Formula  Space group  Method  Result
BaCu2O4  Fmmm  r²SCAN  shear modulus 29 GPa; Young's modulus 77 GPa
FeTe  Cmme  r2SCAN+rVV10  shear modulus 18 GPa; Young's modulus 42 GPa
UB  C2/m  r²SCAN  shear modulus 165.8 GPa
Cs4Zn7Te5O24  P312  r2SCAN+rVV10  shear modulus 21 GPa; Young's modulus 56 GPa
PdAu2O4  Immm  r2SCAN+rVV10  shear modulus 33 GPa; Young's modulus 89 GPa
BeVC  P4/nmm  PBE  shear modulus 181 GPa; Young's modulus 439 GPa
ZnLiNaBr4  I-4  r2SCAN+rVV10  shear modulus 4.9 GPa; Young's modulus 13.4 GPa
CuNi4LiSi2  P4/mmm  r²SCAN  shear modulus 55 GPa; Young's modulus 151 GPa